Calculated properties

According to DFT-PBEsol, Ti6CN2 [P42/mnm] has a unit-cell volume of 221.2 Å³, a number of atoms in the cell of 18 and a volume per atom of 12.29 Å³.

According to DFT-PBEsol, TiCuAl6 [Cmmm, #65] has a conventional cell volume of 248.8 Å³ and a number of formula units Z of 2.

According to MACE-MPA-0 (machine-learned potential), TiTaNb [P3m1, #156] has a conventional cell volume of 53.48 Å³, a number of atoms in the cell of 3 and a volume per atom of 17.83 Å³.

At the DFT-PBEsol level, UGe2 [Cmmm] shows a unit cell volume (Z = 4) of 229.9 Å³.

At the hybrid DFT (HSE06) level, AgGaSi5 [P4/mmm] shows a volume of the conventional unit cell of 117.7 Å³ and a number of formula units Z of 1.

At the DFT-PBEsol level, TiGe [P63/mmc, #194] shows a unit-cell volume (4 atoms) of 70.87 Å³.

At the DFT (r2SCAN) level, CsGaCdCl6 [P312, #149] shows a unit cell volume of 288.7 Å³ and a number of formula units Z of 1.

At the PET-OMat-S (machine-learned potential) level, CsMgAgSe2 [Cmme, #67] shows a cell volume V of 632.5 Å³ and a number of formula units Z of 4.

At the MACE-MPA-0+D3(BJ) (machine-learned potential) level, MgTiIrGa [F-43m] shows a conventional cell volume (Z = 4) of 234.1 Å³.

At the SevenNet-0 (machine-learned potential) level, K2ZrI4Br2 [I4/m, #87] shows a unit cell volume of 760.5 Å³ and a number of atoms in the cell of 18.

At the DFT (r2SCAN) level, V4Co5 [I4/mmm, #139] shows a volume of the unit cell (18 atoms) of 209.2 Å³.

At the r²SCAN+rVV10 level, Cs2Sc2Bi2S [I4/mmm, #139] shows a cell volume (14 atoms) of 483.0 Å³.

According to r²SCAN+rVV10, Mg3SbBr3 [Pm-3m] has a cell volume V (7 atoms) of 180.2 Å³.

At the DFT (r2SCAN) level, CsMgBi [P4/nmm, #129] shows a unit-cell volume (6 atoms) of 231.7 Å³.

At the r²SCAN+rVV10 level, Mg2WSe5 [Pc] shows a volume of the unit cell (Z = 8) of 1460 Å³.

According to hybrid DFT (HSE06), ZnCd4SSe4 [Imm2] has a volume of the unit cell of 540.1 Å³ and a number of formula units Z of 2.